Simulation summary

NaBa2Fe3O7 (P-421m); r2SCAN+U; magnetization allowing for noncollinear spins: 0.00 T; m_net per magnetic atom (spins free to rotate): 0.00 μ_B
MoBO₃ (R3̄c); a learned potential, at 300 K with vibrations, on a structure that the potential relaxed and DFT didn't; finite-temperature volume V at 300 K (MLIP, vibrations included): 9.96 Å³ per atom
LaPt2Cu (R-3m); r2SCAN; Im ε_inter at ħω = 0.5 eV: 45; Im ε_inter at ħω = 0.75 eV: 50; Im ε_inter at ħω = 1 eV: 28; Im ε_inter at ħω = 1.25 eV: 19; Im ε_inter at ħω = 1.5 eV: 15; Im ε_inter at ħω = 2 eV: 24
CsDyO₂ (cesium dysprosium oxide) (P6₃/mmc); HSE06 (remark: 4f levels left out); calculated min. direct gap: 4.43 eV
intermetallic TaNbRuRh (I4̄m2); r2SCAN; calculated band-gap energy: 0.00 eV
wurtzite InAs (P6₃mc), electron carriers; r2SCAN + spin-orbit coupling (remark: The undoped crystal's own electrons and holes change the coefficient by 10 μV/K or more up to 10¹⁸ per cm³ at 600 K and up to 10¹⁸ at 900 K, and the second set's often at heavier doping and lower temperature too. Those values hang on the gap, and on giving electrons and holes the same relaxation time. r2SCAN usually makes a gap too narrow. HSE06 gives these bands a gap of 0.36 eV); (S²σ/τ)_max at T = 300 K: 0.45 ×10¹⁰ W/(m K² s); (S²σ/τ)_max at T = 600 K: 1.5 ×10¹⁰ W/(m K² s); (S²σ/τ)_max at T = 900 K: 3.3 ×10¹⁰ W/(m K² s)
LaRu₂Zn₂B (lanthanum ruthenium zinc boride) (P4/mmm); r2SCAN; volume per atom: 16.3 Å³ per atom
C₂₄H₂₀BNa (I4̄2m); r2SCAN+rVV10; E(VB) − E(VB−1): 0.00 eV
amorphous HfScOxNy (Hf:Sc = 52:48, O:N = 50:50); r2SCAN+rVV10 (remark: a learned potential made the glass; this method failed its lab check; its conductivities tend to be low); κAF(300 K): 0.853 W/m-K; thermal diffusivity α at 300 K: 0.348 mm²/s
intermetallic Ca₅CuIn₄ (P4/mmm); r2SCAN; reflectivity at 450 nm: 55 %; reflectivity at 550 nm: 56 %; reflectivity at 633 nm: 64 %; reflectivity at 650 nm: 65 %
intermetallic Ta₃W₂Ir (P4/mmm); r2SCAN; tungsten electric field gradient (Vzz): 7.07 ×10²¹ V/m²; asymmetry parameter of the electric field gradient at W: 0.00
intermetallic W₄Mo₃ (I4/mmm); r2SCAN; ρλ product along the least favorable axis: 8.93 ×10⁻¹⁶ Ω m²
RbYHgTe3 (Cmcm); r2SCAN+rVV10; rubidium electric field gradient (Vzz): -0.48 ×10²¹ V/m²; asymmetry parameter of the electric field gradient at Rb: 0.81; absolute value of eQV_zz/h at the rubidium nucleus: 1.54 MHz; highest zero-field quadrupole resonance frequency of the Rb nuclei: 0.850 MHz; yttrium electric field gradient (Vzz): 4.13 ×10²¹ V/m²; asymmetry parameter of the electric field gradient at Y: 0.26
Ca₄As₂S(001) surface (I4̄2d), a half layer of S termination above 2 Ca, from the bulk band edges; r2SCAN; E_vac − E_CBM: 1.79 eV
intermetallic Ta₃Nb₄Co₆ (R3̄m); r2SCAN; enthalpy of formation: -0.12 eV/atom
SrAg₂BiSb (strontium silver bismuth antimonide) (P4/nmm); r2SCAN+rVV10; ħω_p: 4.35 eV; square root of the mean-square Fermi velocity: 9.18 ×10⁵ m/s; product of resistivity and mean free path: 25.3 ×10⁻¹⁶ Ω m²; minimum plasma frequency: 1.26 eV; maximum plasma energy ħω_p: 5.25 eV; best-axis ρλ: 17.6 ×10⁻¹⁶ Ω m²
intermetallic TaIr₂Zn (Pmmm); r2SCAN; incompressibility: 262 GPa
Ta2Co12P7 (P-6); r2SCAN + spin-orbit coupling; μ₀M_spin: 0.46 T
Ca₃InO (calcium indium oxide) (P6₃/mmc); MACE-MPA-0 (machine-learned potential); softest optical mode frequency at q = 0 (negative if unstable): 29.81 1/cm
Ga4BiAs3 (P-43m); r2SCAN+rVV10 (remark: may be too low, without LO-TO splitting); maximum phonon frequency: 261 1/cm
Hf₃SiO₈ (I4̄2m); r2SCAN shifted to the HSE06 gap; E_onset (direct absorption, α = 1/μm): 6.58 eV; calculated onset–gap separation (E_onset − E_gap): 0.27 eV; E_onset (direct absorption, α = 10/μm): 6.79 eV; direct absorption coefficient at 589 nm: 0.00 per μm; limiting efficiency of a 0.5-micrometre-thick solar cell based on the direct absorption spectrum: 0.0 %
SrCaPdSi₃ (strontium calcium palladium silicide) (Fmmm); r2SCAN; unscreened Drude plasma energy: 3.05 eV; minimum unscreened plasma energy over polarizations: 1.87 eV; lowest plasmon energy: 13.60 eV; solar-weighted absorptance of an optically thick sample: 56 %; luminous transmittance T_lum for a 10 nm thin film: 39 %; spectral extent of optical hyperbolicity: 0.05 eV
PbSe (P63/mmc); r2SCAN+rVV10 shifted to the HSE06 gap; calculated onset–gap separation (E_onset − E_gap): 0.38 eV; E_onset (direct absorption, α = 10/μm): 1.49 eV; direct absorption coefficient at 589 nm: 19 per μm; limiting efficiency of a 0.5-micrometre-thick solar cell based on the direct absorption spectrum: 5.0 %
C₉H₈N₂O (P1̄); HSE06; calculated band-gap energy: 3.33 eV